DFT results

When Ir3Co4 (R3m) is calculated with HSEsol (remark: another spin order may be lower), the total spin moment per formula unit is 8.60 μB.
We ran r2SCAN on La2Fe3RhGe4 (P-4m2) and found that its total magnetic moment is 0.00 μB per formula unit.